Calculated properties

## ZrCo₃B₂ (space group P6/mmm)
r²SCAN results
energy above hull (E_hull): 57 meV/atom
cohesive energy per atom: 5.85 eV per atom
DOS at the Fermi level: 0.49 per eV per atom
band value of the electronic specific heat coefficient: 6.90 mJ/(mol K²)
crystallographic density Dx: 7.90 g/cm³

## GdIr3B2 (space group P6/mmm)
r²SCAN results
energy above hull (E_hull): 10 meV/atom
cohesive energy per atom: 7.03 eV per atom
DOS at the Fermi level: 0.14 per eV per atom
band value of the electronic specific heat coefficient: 2.04 mJ/(mol K²)
crystallographic density Dx: 15.62 g/cm³
SOC-corrected formation energy: -0.718 eV per atom